Computed values

| compound | space group | functional | result |
|---|---|---|---|
| InCu2Ca2 | Immm, orthorhombic | PBEsol | cell volume V 216.3 Å³; number of atoms in the cell 10 |
| YBaSi4 | P6/mmm, hexagonal | PBE | cell volume V (Z = 1) 132.4 Å³ |
| SnTl3Ca4 | P4/mmm, tetragonal | r2SCAN | cell volume V (Z = 1) 229.2 Å³ |
| Sr2Se3 | P-1, triclinic | r2SCANh | cell volume V (Z = 1) 150.5 Å³ |
| NiSc3 | Pnma, orthorhombic | r2SCAN | cell volume V 328.2 Å³; number of formula units Z 4 |
| C3H10N9NaO5 | Pc | r2SCAN+rVV10 | cell volume V (56 atoms) 511.3 Å³ |
| Ga3AlN4 | P-43m, cubic | PBEsol | cell volume V 89.10 Å³; number of formula units Z 1 |
| Y3CuO6 | P-1 | r2SCAN+U+rVV10 | cell volume V 127.6 Å³; number of formula units Z 1 |
| ZnBa3N2O | P4/mmm, tetragonal | vdW-DF2 | cell volume V (Z = 1) 167.7 Å³ |
| LiH4Cl5 | I-4 | r2SCAN | cell volume V (20 atoms) 387.8 Å³ |
| Al2YInN4 | P-42m, tetragonal | PBE | cell volume V (Z = 1) 109.7 Å³; volume per atom 13.72 Å³ |
| NbVF6 | Fm-3m | r2SCAN+U | cell volume V 525.8 Å³; number of atoms in the cell 32; volume per atom 16.43 Å³ |
| Ca5Pd3O12 | P-62m | PBEsol | cell volume V 238.8 Å³; number of formula units Z 1; volume per atom 11.94 Å³ |
| chalcopyrite ZnGeAs2 | - | r2SCAN | cell volume V (16 atoms) 360.5 Å³; volume per atom 22.53 Å³ |
| InNb3 | P4/mmm, tetragonal | PBEsol | cell volume V (4 atoms) 73.39 Å³; volume per atom 18.35 Å³ |
| CoZr2Hf | Pnma, orthorhombic | r2SCAN | cell volume V (16 atoms) 317.8 Å³ |